When LiHg3 in No. 194 is calculated with r²SCAN, the density is 11.76 g/cm³, the cohesive energy is 0.95 eV/atom and the states at Fermi level is 0.27 per eV per atom.

We ran r²SCAN on In5ScN6 in No. 146 and found that its density is 6.300 g/cm³, its mean distance to the nearest neighbour is 2.140 Å, its lattice constant a is 6.138 Å, its lattice constant c is 17.04 Å and its mean distance from the Sc site to its 4 nearest neighbours is 2.109 Å.

We ran r²SCAN on Ca2PdTiO6 in No. 12 and found that its density is 4.95 g/cm³, its energy above competing phases is 50 meV/atom and its cohesive energy is 5.52 eV/atom.

We ran r2SCAN+rVV10 on BaZrSe3 (barium zirconium selenide) in No. 2 and found that its density is 5.22 g/cm³, its energy above competing phases is 70 meV/atom and its cohesive energy is 5.16 eV/atom.

When Ag2MnWO6 in No. 225 is calculated with r²SCAN, the density is 8.33 g/cm³, the energy above competing phases is 109 meV/atom and the cohesive energy is 4.88 eV/atom.

When Hg2SO4 (mercury(I) sulfate) in No. 13 is calculated with r²SCAN, the density is 6.98 g/cm³, the energy above competing phases is -78 meV/atom and the cohesive energy is 3.23 eV/atom.

We ran r2SCAN+U on LiFe2F6 in C2 and found that its density is 3.91 g/cm³ and its energy above competing phases is 9 meV/atom.

We ran r²SCAN on CaNiZn2 in No. 63 and found that its density is 5.31 g/cm³, its energy above competing phases is 23 meV/atom, its cohesive energy is 2.69 eV/atom and its states at Fermi level is 0.54 per eV per atom.

When NiPtS2 in No. 47 is calculated with r2SCAN+rVV10, the density is 7.80 g/cm³ and the cohesive energy is 4.77 eV/atom.

When Ti3MoAl4 in No. 139 is calculated with r²SCAN, the density is 4.60 g/cm³, the cohesive energy is 4.65 eV/atom and the states at Fermi level is 0.65 per eV per atom.

When Ru2NbIn in No. 225 is calculated with r²SCAN, the density is 10.68 g/cm³, the cohesive energy is 5.72 eV/atom and the states at Fermi level is 0.04 per eV per atom.

When BiSnTe in P4/nmm is calculated with r2SCAN+rVV10, the density is 7.87 g/cm³, the energy above competing phases is 68 meV/atom, the cohesive energy is 2.96 eV/atom and the states at Fermi level is 0.34 per eV per atom.

We ran r2SCAN+rVV10 on LaBi2 in No. 62 and found that its density is 9.57 g/cm³, its energy above competing phases is 31 meV/atom, its cohesive energy is 3.96 eV/atom and its states at Fermi level is 0.66 per eV per atom.

When Rb2LiYBr6 (phase not stated) is measured, the density is 3.8 g/cm³ (Ce-doped). When Rb2LiYBr6 elpasolite is calculated with r2SCAN+rVV10, the density is 3.87 g/cm³, the energy above competing phases is 11 meV/atom and the cohesive energy is 3.69 eV/atom.

We ran PBE on NiAs-type PtSb in P63/mmc and found that its density is 12.25 g/cm³, its energy above competing phases is -11 meV/atom, its cohesive energy is 4.52 eV/atom and its states at Fermi level is 0.49 per eV per atom.

When LuNi4InSi in No. 216 is calculated with r²SCAN, the density is 7.64 g/cm³, the cohesive energy is 4.12 eV/atom and the states at Fermi level is 0.444 per eV per atom.